Calculated properties

Task: estimate the DFT (r2SCAN) result for AgZnAsO4 (I-4).
Answer: maximum longitudinal piezoelectric stress coefficient 0.65 C m⁻², longitudinal piezoelectric d constant maximised over direction 19.8 pC/N, highest shear-mode piezoelectric charge coefficient 63.6 pC/N, abs(d_h) 0.0 pC/N, highest longitudinal piezoelectric coefficient g 223 mV m/N and largest squared thickness coupling factor 7.4 %

Q: What does DFT (r2SCAN) give for BiWSbO6 (C2)?
A: The Bi 6s electron count per atom (filled states) is 1.8, the Bi 6s-band center vs. VBM (occupied states) is -8.26 eV, the Bi 6p electron count per atom (filled states) is 1.3, the Bi 6p-band center vs. VBM (occupied states) is -3.71 eV, the W 5d electron count per atom (filled states) is 3.1 and the W 5d-band center vs. VBM (occupied states) is -4.90 eV.